DFT results

tetragonal SnO, point defect Sb_Sn, growth conditions giving the lowest defect formation energy by r2SCAN+rVV10 with HSE06 band edges (remark: further charges may be stable) → formation energy with Fermi level at valence band top (charge 0) 0.98 eV
Hf₃SnO₈ [P2, #3], point defect Oᵢ, growth conditions giving the lowest defect formation energy by r2SCAN with HSE06 band edges → formation energy with Fermi level at valence band top (charge -2) 8.09 eV
BaCu2O2 [I41/amd], Mg on Cu's site, in the growth that favours it most by r2SCAN with HSE06 band edges → formation energy with Fermi level at valence band top (charge 0) 3.68 eV, formation energy with Fermi level at valence band top (charge -1) 6.35 eV
Bi2(SeO3)3 [P21/c], S on O's site, site 4e at 0.06 0.05 0.43, in the growth that favours it most by r2SCAN with HSE06 band edges (remark: further charges may be stable) → formation energy with Fermi level at valence band top (charge +4) -2.65 eV, formation energy with Fermi level at valence band top (charge +3) -0.85 eV, formation energy with Fermi level at valence band top (charge +2) 0.67 eV, formation energy with Fermi level at valence band top (charge +1) 2.35 eV, formation energy with Fermi level at valence band top (charge 0) 3.23 eV
HgGa4P4Se [R3m], Ga vacancy, site 3a at 0 0 0.59, in the growth that favours it most by r2SCAN with HSE06 band edges → formation energy with Fermi level at valence band top (charge +3) 1.71 eV, formation energy with Fermi level at valence band top (charge +2) 1.52 eV, formation energy with Fermi level at valence band top (charge +1) 1.70 eV, formation energy with Fermi level at valence band top (charge 0) 1.73 eV, formation energy with Fermi level at valence band top (charge -1) 2.14 eV, formation energy with Fermi level at valence band top (charge -3) 4.31 eV
Zn2As2O7 [C2/c], As on Zn's site, site 8f at 0.02 0.19 0.04, in the growth that favours it most by r2SCAN with HSE06 band edges (remark: further charges may be stable) → formation energy with Fermi level at valence band top (charge +1) -1.31 eV
RuAsP [Pmn2₁, #31], point defect Se_P, growth conditions giving the lowest defect formation energy by r2SCAN with HSE06 band edges (remark: further charges may be stable) → formation energy with Fermi level at valence band top (charge +1) -0.26 eV
BaSiN₂ [Cmce, #64], point defect Siᵢ, growth conditions giving the lowest defect formation energy by r2SCAN with HSE06 band edges (remark: further charges may be stable) → formation energy with Fermi level at valence band top (charge +1) 4.01 eV, formation energy with Fermi level at valence band top (charge 0) 6.59 eV
HgCdTeSe [R3m, #160], point defect Va_Cd, growth conditions giving the lowest defect formation energy by r2SCAN+rVV10 with HSE06 band edges → formation energy with Fermi level at valence band top (charge 0) 1.33 eV, formation energy with Fermi level at valence band top (charge -1) 1.36 eV, formation energy with Fermi level at valence band top (charge -2) 1.46 eV
rhombohedral InBr₃ [R3̄, no. 148], In-site Dy, defect formation energy minimized over growth conditions by r2SCAN+rVV10 with HSE06 band edges → formation energy with Fermi level at valence band top (charge 0) 0.11 eV, formation energy with Fermi level at valence band top (charge -1) 3.96 eV, formation energy with Fermi level at valence band top (charge -2) 7.92 eV
Ba₂AlSbSe₅ [Cmc2₁, #36], point defect Va_Al, growth conditions giving the lowest defect formation energy by r2SCAN+rVV10 with HSE06 band edges (remark: further charges may be stable) → formation energy with Fermi level at valence band top (charge +1) 0.71 eV, formation energy with Fermi level at valence band top (charge -1) 1.97 eV, formation energy with Fermi level at valence band top (charge -2) 2.49 eV, formation energy with Fermi level at valence band top (charge -3) 3.18 eV
ordered Cd₀.₂₅Zn₀.₇₅S [P-43m, #215], point defect Li_Cd, growth conditions giving the lowest defect formation energy by r2SCAN with HSE06 band edges (remark: further charges may be stable) → formation energy with Fermi level at valence band top (charge +1) 0.83 eV, formation energy with Fermi level at valence band top (charge -1) 1.41 eV
grossular (Ca₃Al₂Si₃O₁₂), point defect Ti_Al, growth conditions giving the lowest defect formation energy by r2SCAN with HSE06 band edges → formation energy with Fermi level at valence band top (charge +1) -3.75 eV, formation energy with Fermi level at valence band top (charge -1) 6.47 eV, formation energy with Fermi level at valence band top (charge -2) 14.01 eV
monoclinic SrAl₂O₄, point defect Li_Sr, 2a site (0.2, 0, 0.03), most favorable growth conditions for the defect by r2SCAN with HSE06 band edges (remark: further charges may be stable) → formation energy with Fermi level at valence band top (charge 0) 2.40 eV, formation energy with Fermi level at valence band top (charge -1) 4.08 eV
wolframite-type ScTaO₄, point defect Mg_Sc, growth conditions giving the lowest defect formation energy by r2SCAN with HSE06 band edges (remark: further charges may be stable) → formation energy with Fermi level at valence band top (charge +1) 1.04 eV, formation energy with Fermi level at valence band top (charge 0) 1.60 eV, formation energy with Fermi level at valence band top (charge -1) 2.63 eV
Sc₂Se₂S [C2/m, #12], point defect Fe_Sc, 4g (0, 0.34, 0), in the defect's most favourable growth limit by r2SCAN with HSE06 band edges → formation energy with Fermi level at valence band top (charge +1) 0.68 eV, formation energy with Fermi level at valence band top (charge 0) 0.69 eV, formation energy with Fermi level at valence band top (charge -1) 1.58 eV, formation energy with Fermi level at valence band top (charge -2) 3.20 eV
CaAg₂O₄ [I4₁/a, #88], point defect Ag_Ca, atomic chemical potentials pinned by the products of host decomposition by r2SCAN with HSE06 band edges → formation energy with Fermi level at valence band top (charge 0) 1.54 eV, formation energy with Fermi level at valence band top (charge -1) 3.53 eV
Hg4BeSe5 [I-4], interstitial Be, in the growth that favours it most by r2SCAN+rVV10 with HSE06 band edges (remark: further charges may be stable) → formation energy with Fermi level at valence band top (charge +2) 0.18 eV, formation energy with Fermi level at valence band top (charge +1) 0.79 eV, formation energy with Fermi level at valence band top (charge 0) 1.40 eV
SrAl₂GeO₆ [C2/c, #15], point defect Ni_Al, growth conditions giving the lowest defect formation energy by r2SCAN with HSE06 band edges → formation energy with Fermi level at valence band top (charge -1) 4.44 eV, formation energy with Fermi level at valence band top (charge -2) 10.05 eV, formation energy with Fermi level at valence band top (charge -3) 15.79 eV
YCuTeS [P2₁/c, #14], point defect Cu_Y, growth conditions giving the lowest defect formation energy by r2SCAN with HSE06 band edges (remark: further charges may be stable) → formation energy with Fermi level at valence band top (charge -1) 2.35 eV, formation energy with Fermi level at valence band top (charge -2) 2.47 eV
ordered Ba₁.₅Ca₀.₅Si [Ibam, #72], point defect La_Ca, growth conditions giving the lowest defect formation energy by r2SCAN with HSE06 band edges (remark: further charges may be stable) → formation energy with Fermi level at valence band top (charge +1) -0.27 eV, formation energy with Fermi level at valence band top (charge 0) 0.07 eV
Bi₄(P₂Se₆)₃ [P-1, #2], point defect Br_Se, most favourable growth environment for this defect, position 2i, (x, y, z) = (0.17, 0.78, 0.3) by r2SCAN+rVV10 with HSE06 band edges → formation energy with Fermi level at valence band top (charge +1) -0.22 eV, formation energy with Fermi level at valence band top (charge -1) 2.66 eV
Na3SbO3 [I-43m], O vacancy, in the growth that favours it most by r2SCAN with HSE06 band edges (remark: further charges may be stable) → formation energy with Fermi level at valence band top (charge +2) -1.07 eV, formation energy with Fermi level at valence band top (charge +1) -0.56 eV, formation energy with Fermi level at valence band top (charge 0) 1.28 eV
AgBi4F13 [I-4], Bi vacancy, in the growth that favours it most by r2SCAN with HSE06 band edges (remark: further charges may be stable) → formation energy with Fermi level at valence band top (charge -2) 3.14 eV, formation energy with Fermi level at valence band top (charge -3) 4.99 eV